DFT results

r²SCAN + SOC gives p-type transport in AgHgSBr [No. 51] a Seebeck coefficient at 300 K and a carrier concentration of 1e+18 cm⁻³ of 695 uV/K, a Seebeck coefficient at 300 K and a carrier concentration of 1e+19 cm⁻³ of 497 uV/K, a Seebeck coefficient at 300 K and a carrier concentration of 1e+20 cm⁻³ of 302 uV/K and a Seebeck coefficient at 300 K and a carrier concentration of 1e+21 cm⁻³ of 126 uV/K.
HSE06 + SOC predicts that p-type transport in dinitrogen tetraoxide (N$_2$O$_4$) [No. 2] has a Seebeck coefficient at 300 K and a carrier concentration of 1e+18 cm⁻³ of 691 uV/K, a Seebeck coefficient at 300 K and a carrier concentration of 1e+19 cm⁻³ of 493 uV/K, a Seebeck coefficient at 300 K and a carrier concentration of 1e+20 cm⁻³ of 297 uV/K and a Seebeck coefficient at 300 K and a carrier concentration of 1e+21 cm⁻³ of 113 uV/K.
HSE06 + SOC predicts that p-type transport in ordered Bi$_2$Te$_{1.5}$S$_{1.5}$ [No. 160] has a Seebeck coefficient at 300 K and a carrier concentration of 1e+18 cm⁻³ of 43 uV/K, a Seebeck coefficient at 300 K and a carrier concentration of 1e+19 cm⁻³ of 144 uV/K and a Seebeck coefficient at 300 K and a carrier concentration of 1e+20 cm⁻³ of 57 uV/K.
r²SCAN + SOC predicts that negative charge carriers (e⁻) in hilgardite-1A (Ca$_2$B$_5$O$_9$Cl·H$_2$O) [No. 1] has a Seebeck coefficient at 300 K and a carrier concentration of 1e+18 cm⁻³ of -425 uV/K, a Seebeck coefficient at 300 K and a carrier concentration of 1e+19 cm⁻³ of -233 uV/K and a Seebeck coefficient at 300 K and a carrier concentration of 1e+20 cm⁻³ of -80 uV/K.
r²SCAN + SOC predicts that p-type transport in kravtsovite (PdAg$_2$S) (remark: The undoped crystal's own electrons and holes change the coefficient by 10 μV/K or more up to 10²¹ per cm³ at 300 K, up to 10²¹ at 600 K and up to 10²¹ at 900 K, and the second set's often at heavier doping and lower temperature too. Those values, of which some even have their sign reversed, hang on the overlap, and on giving electrons and holes the same relaxation time. r2SCAN can close a real gap. HSE06 gives these bands no gap) has a Seebeck coefficient at 300 K and a carrier concentration of 1e+18 cm⁻³ of -1 uV/K, a Seebeck coefficient at 300 K and a carrier concentration of 1e+19 cm⁻³ of -1 uV/K, a Seebeck coefficient at 300 K and a carrier concentration of 1e+20 cm⁻³ of -1 uV/K and a Seebeck coefficient at 300 K and a carrier concentration of 1e+21 cm⁻³ of -1 uV/K.
HSE06 + SOC gives p-type transport in melilite-type Sr$_2$ZnGe$_2$OS$_6$ a Seebeck coefficient at 300 K and a carrier concentration of 1e+18 cm⁻³ of 691 uV/K, a Seebeck coefficient at 300 K and a carrier concentration of 1e+19 cm⁻³ of 493 uV/K, a Seebeck coefficient at 300 K and a carrier concentration of 1e+20 cm⁻³ of 296 uV/K and a Seebeck coefficient at 300 K and a carrier concentration of 1e+21 cm⁻³ of 116 uV/K.
r²SCAN + SOC predicts that negative charge carriers (e⁻) in Al$_2$Ge$_2$O$_7$ [No. 14] has a Seebeck coefficient at 300 K and a carrier concentration of 1e+18 cm⁻³ of -374 uV/K, a Seebeck coefficient at 300 K and a carrier concentration of 1e+19 cm⁻³ of -187 uV/K and a Seebeck coefficient at 300 K and a carrier concentration of 1e+20 cm⁻³ of -55 uV/K.
HSE06 + SOC gives p-type transport in In$_2$SnTe$_4$ [No. 82] a Seebeck coefficient at 300 K and a carrier concentration of 1e+18 cm⁻³ of 568 uV/K, a Seebeck coefficient at 300 K and a carrier concentration of 1e+19 cm⁻³ of 372 uV/K, a Seebeck coefficient at 300 K and a carrier concentration of 1e+20 cm⁻³ of 186 uV/K and a Seebeck coefficient at 300 K and a carrier concentration of 1e+21 cm⁻³ of 56 uV/K.
r²SCAN + SOC gives negative charge carriers (e⁻) in diniobium trioxide (Nb$_2$O$_3$) [No. 15] (remark: The undoped crystal's own electrons and holes change the coefficient by 10 μV/K or more up to 10²¹ per cm³ at 300 K, up to 10²¹ at 600 K and up to 10²¹ at 900 K, and the second set's often at heavier doping and lower temperature too. Those values, of which some even have their sign reversed, hang on the overlap, and on giving electrons and holes the same relaxation time. r2SCAN can close a real gap. HSE06 gives these bands no gap) a Seebeck coefficient at 300 K and a carrier concentration of 1e+18 cm⁻³ of 2 uV/K, a Seebeck coefficient at 300 K and a carrier concentration of 1e+19 cm⁻³ of 2 uV/K, a Seebeck coefficient at 300 K and a carrier concentration of 1e+20 cm⁻³ of 2 uV/K and a Seebeck coefficient at 300 K and a carrier concentration of 1e+21 cm⁻³ of 2 uV/K.
r²SCAN + SOC predicts that negative charge carriers (e⁻) in MgMoO$_4$·H$_2$O [No. 2] (remark: The electrons are so heavy that they may hop rather than move in bands, which the calculation assumes) has a Seebeck coefficient at 300 K and a carrier concentration of 1e+18 cm⁻³ of -708 uV/K, a Seebeck coefficient at 300 K and a carrier concentration of 1e+19 cm⁻³ of -510 uV/K, a Seebeck coefficient at 300 K and a carrier concentration of 1e+20 cm⁻³ of -313 uV/K and a Seebeck coefficient at 300 K and a carrier concentration of 1e+21 cm⁻³ of -130 uV/K.
r²SCAN + SOC predicts that negative charge carriers (e⁻) in cubic double perovskite Ba$_2$CaMoO$_6$ has a Seebeck coefficient at 300 K and a carrier concentration of 1e+18 cm⁻³ of -600 uV/K, a Seebeck coefficient at 300 K and a carrier concentration of 1e+19 cm⁻³ of -402 uV/K, a Seebeck coefficient at 300 K and a carrier concentration of 1e+20 cm⁻³ of -212 uV/K and a Seebeck coefficient at 300 K and a carrier concentration of 1e+21 cm⁻³ of -70 uV/K.
r²SCAN + SOC gives electrons in Cs2NaYCl6 [Fm-3m] a Seebeck coefficient at 300 K and a carrier concentration of 1e+18 cm⁻³ of -660 uV/K, a Seebeck coefficient at 300 K and a carrier concentration of 1e+19 cm⁻³ of -463 uV/K, a Seebeck coefficient at 300 K and a carrier concentration of 1e+20 cm⁻³ of -272 uV/K and a Seebeck coefficient at 300 K and a carrier concentration of 1e+21 cm⁻³ of -115 uV/K.
r²SCAN + SOC gives p-type transport in Mg$_3$Nb$_2$O$_8$ [No. 64] (remark: The holes are so heavy that they may hop rather than move in bands, which the calculation assumes) a Seebeck coefficient at 300 K and a carrier concentration of 1e+18 cm⁻³ of 733 uV/K, a Seebeck coefficient at 300 K and a carrier concentration of 1e+19 cm⁻³ of 534 uV/K, a Seebeck coefficient at 300 K and a carrier concentration of 1e+20 cm⁻³ of 337 uV/K and a Seebeck coefficient at 300 K and a carrier concentration of 1e+21 cm⁻³ of 150 uV/K.
r²SCAN + SOC gives p-type transport in InAsS$_4$ [No. 82] a Seebeck coefficient at 300 K and a carrier concentration of 1e+18 cm⁻³ of 584 uV/K, a Seebeck coefficient at 300 K and a carrier concentration of 1e+19 cm⁻³ of 387 uV/K, a Seebeck coefficient at 300 K and a carrier concentration of 1e+20 cm⁻³ of 210 uV/K and a Seebeck coefficient at 300 K and a carrier concentration of 1e+21 cm⁻³ of 117 uV/K.
HSE06 + SOC predicts that p-type transport in Sr$_6$HfO$_8$ [No. 225] has a Seebeck coefficient at 300 K and a carrier concentration of 1e+18 cm⁻³ of 776 uV/K, a Seebeck coefficient at 300 K and a carrier concentration of 1e+19 cm⁻³ of 578 uV/K, a Seebeck coefficient at 300 K and a carrier concentration of 1e+20 cm⁻³ of 381 uV/K and a Seebeck coefficient at 300 K and a carrier concentration of 1e+21 cm⁻³ of 192 uV/K.
r²SCAN + SOC predicts that p-type transport in defect chalcopyrite HgAl$_2$Se$_4$ has a Seebeck coefficient at 300 K and a carrier concentration of 1e+18 cm⁻³ of 616 uV/K, a Seebeck coefficient at 300 K and a carrier concentration of 1e+19 cm⁻³ of 423 uV/K, a Seebeck coefficient at 300 K and a carrier concentration of 1e+20 cm⁻³ of 256 uV/K and a Seebeck coefficient at 300 K and a carrier concentration of 1e+21 cm⁻³ of 122 uV/K.